formula; space group; case; theory; remark; result
Zn₂Rh₄FeZr; No. 123; -; r²SCAN; -; "log moment slope with log volume 0.44; hydrostatic bulk modulus 199 GPa"
fluorite-type CaF₂; No. 225; diffusion of interstitial zinc, charge state +2; HSE06; -; migration barrier (in all three dimensions) 2.00 eV
GaTlNa₂Br₄; No. 10; -; r2SCAN+rVV10; -; mean electron mass 0.60 electron masses
RhNiF₆; No. 148; biaxial ε∥ = +2.4%, (0001) plane; r²SCAN; -; strain normal to the (0001) plane -1.752 %
crystalline Nb3Ti on amorphous ZrO2 with 7 O/nm² between them; -; -; r2SCAN with HSE06 band edges; "a learned potential made the glass; doubtful"; hole barrier 3.996 eV
Ca₂BaSb₂; No. 164; -; HSE06 + spin-orbit coupling; -; undoped conductivity over relaxation time (900 K) 0.00042 ×10¹⁸ per Ω m s
AlGa₄Zn₃La₂; No. 115; -; r²SCAN; -; energy of formation -0.58 eV per atom
Pt₃Nb; No. 221; biaxially strained by +1% in the (001) plane, cell otherwise fixed; BEEF-vdW; without LO-TO splitting; top optical phonon 148 cm⁻¹
BaTe₃O₈; No. 15; conduction-band electrons; HSE06 + spin-orbit coupling; -; "highest power factor over relaxation time (300 K) 14 ×10¹⁰ W/(m K² s); highest power factor over relaxation time (600 K) 29 ×10¹⁰ W/(m K² s); highest power factor over relaxation time (900 K) 39 ×10¹⁰ W/(m K² s)"
Cu₃Co(010) slab; No. 12; 6.1 Å thick film; PBEsol; -; surface energy 2.13 J/m²
CuAlO2; Pna21; -; HSE06; -; calculated smallest direct gap 1.934 eV
ZnCuRh₁₄; No. 123; -; r²SCAN; -; energy of formation -0.02 eV per atom